Calculated properties

- BaAu2GeTe2Se2 in C2, #5: r2SCAN+rVV10 ⟨q_Bader⟩(Ba) 1.50 e, ⟨q_Bader⟩(Au) -0.15 e, ⟨q_Bader⟩(Ge) 0.71 e, ⟨q_Bader⟩(Te) -0.32 e, ⟨q_Bader⟩(Se) -0.64 e
- Ti2Cr3Pt3 in Pmmm, #47, double counting: fixed, bands: r2scan, kelvin: 600: r2SCAN+DMFT at 600 K with a fixed double counting smaller of the magnetic-ion shares of the valence and conduction band edge states in DMFT, taken as 0 when no gap exists or a wide band sets it 0.00 %